DFT results

compound  space group  case  functional  remark  result
NbPd7  I4/mmm  -  r²SCAN  -  width of hyperbolic range 0.00 eV; mean interband ε2 from 800 to 2500 nm 58
Ba5In5O12  P-1  -  r²SCAN  -  plasma frequency 1.75 eV; rms Fermi velocity 5.07 ×10⁵ m/s; resistivity times mean free path 85.6 ×10⁻¹⁶ Ω m²; lowest plasma frequency 1.00 eV; highest plasma frequency 2.27 eV; resistivity times mean free path along best axis 55.9 ×10⁻¹⁶ Ω m²
In4SnBi4  I4/m  -  r2SCAN+rVV10  -  calculated band gap 0.00 eV
Ba3CaIr2O9  P-3m1  neutral O vacancy (next to 1 Ir), 30-atom cell, from the pure elements  MACE-MPA-0 (machine-learned potential)  -  formation energy 3.04 eV
La2Co3RuP4  P-4m2  -  r²SCAN  -  states at the Fermi level 0.44 per eV per atom
Au8Sn3  C2/m  -  r²SCAN  -  interband ε2 (3 eV) 10; interband ε2 (5 eV) 5.0
NiRh4Pd  P4/mmm  -  r²SCAN  -  reflectance (450 nm) 74 %; reflectance (550 nm) 77 %; reflectance (633 nm) 78 %; reflectance (650 nm) 79 %
InTeS  Cmcm  -  r2SCAN+rVV10  -  volume 26.2 Å³ per atom
Ca3Ni3Ga8  Immm  -  r²SCAN  -  resistivity times mean free path along worst axis 29.6 ×10⁻¹⁶ Ω m²
Mg3NiRh2Zn3  P-62m  -  r²SCAN  -  reflectance (450 nm) 56 %; reflectance (550 nm) 58 %; reflectance (633 nm) 62 %; reflectance (650 nm) 62 %
Y2Te  C2/m  -  r2SCAN+rVV10  -  elastic constant (C44) 31.3 GPa; elastic constant (C55) 34.5 GPa; elastic constant (C66) 55.1 GPa; elastic constant (C15) 5.4 GPa; elastic constant (C25) 7.5 GPa; elastic constant (C35) -6.0 GPa
Sc4Ir2PtZn  R-3m  -  r²SCAN  -  interband ε2 (0.5 eV) 92; interband ε2 (0.75 eV) 72; interband ε2 (1 eV) 62; interband ε2 (1.25 eV) 25; interband ε2 (1.5 eV) 13; interband ε2 (2 eV) 9.5
mullite-type NdMn2O5  -  at 300 kelvin  r2SCAN+U  -  frequency below which heat is carried (50%) 65 cm-1; frequency below which heat is carried (90%) 165 cm-1
NaLaTe2  R-3m  -  r²SCAN  -  static dielectric constant 14.3
Ca2Rh5Ge4  Fmmm  -  r²SCAN  -  states at the Fermi level 0.45 per eV per atom
HgBe3I6  R-3  (4-3-11) surface  r2SCAN+rVV10  -  surface energy 0.21 J/m²
β-Al1.5Ga0.5O3/β-AlGaO3 on β-Al1.5Ga0.5O3(−201)  -  -  a dielectric-dependent hybrid with spin–orbit coupling  this method failed a lab check: barrier for holes  hole barrier from the first layer into the second -0.170 eV
aluminate sodalite Sr4Al6O12S  -  -  PBEsol  -  formation energy -3.04 eV per atom
Ca4ScMg5  P4/mmm  -  r²SCAN  -  volume 29.5 Å³ per atom
HfCo2Ga5  I4/mmm  -  r2SCAN with spin–orbit coupling  -  magnetic anisotropy constant -0.15 MJ/m³; magnetic anisotropy energy -0.053 meV per magnetic atom; spin magnetisation 0.07 T
(21-30) Tl2W3Te7I6 surface  P31m  -  r2SCAN+rVV10  perhaps lowered by a distortion  surface energy 0.17 J/m²
TiPd2In2  Pmmn  -  r²SCAN  -  shear modulus 38.5 GPa; Young's modulus 104 GPa; Poisson ratio 0.35; density 8.55 g/cm³; hydrostatic bulk modulus 117 GPa; universal anisotropy index 0.33
Zr3Si2Ge  C2/c  -  r²SCAN  -  formation energy -0.94 eV per atom
Tl2Sn2S3  C2/c  -  r2SCAN and r2SCAN+rVV10  -  electronic permittivity 10.5; ionic permittivity 97.5; refractive index 3.24; birefringence 0.285; reflectance below the gap 0.279; electronic polarisability 34.7 Å³ per formula unit
C4H20B6N2O14  P-1  -  r2SCAN+rVV10  -  field gradient Vzz (N) -3.58 ×10²¹ V/m²; field gradient's asymmetry (N) 0.93; quadrupole coupling size (N) 1.77 MHz; highest NQR line (N) 1.74 MHz
cubic Laves phase PrPt2(100)/orthorhombic InVO4(011) interface  -  -  r2SCAN+rVV10  this method failed a lab check: work of separation  work of separation 2.14 J/m²
CaZn2Si4As6  P3  -  HSE06  -  calculated least direct gap 1.37 eV; calculated band gap with spin-orbit coupling 1.27 eV
Zr2CoNiSi2  C2/m  +1.5% uniaxial deformation along [100]  PBEsol  -  calculated band gap 0.00 eV
Ti3Nb2V2N7  R3m  (0001) in-plane biaxial strain of +2.25%  PBEsol  -  density of states within about 0.4 eV of the Fermi level 0.599 states/eV per atom; mean in-plane stress, positive in tension 10.32 GPa
(321) TbMo2Al4 surface  I4/mmm  -  r²SCAN  -  surface energy 1.93 J/m²
K2Sn4SeS7  P1  -  EV93  -  mean electron effective mass 0.85 electron masses
TlAgBiCl6  C2  -  r2SCAN+rVV10  -  electron density of states mass 6.4 m_e; effective density of conduction states at 300 K 4.1e+20 per cm³; distance to the next conduction band of its spin 3.18 eV; hole mass 2.2 m_e; hole density of states mass 3.4 m_e; effective density of valence states at 300 K 1.5e+20 per cm³